| compound | space group | functional | remark | result |
|---|---|---|---|---|
| triclinic C10H6N2O4 | P-1 | r²SCAN+D3(BJ) | - | lattice constant a 7.116 Å; lattice constant b 7.558 Å; lattice constant c 9.109 Å; density 1.655 g/cm³; mean distance to the nearest neighbour 1.176 Å |
| zirconia covered by crystalline TaWN2, with 4.5 interfacial O atoms per nm² | - | DFT (r2SCAN) | a learned potential made the glass; this method failed its lab check | effective work function 4.407 eV |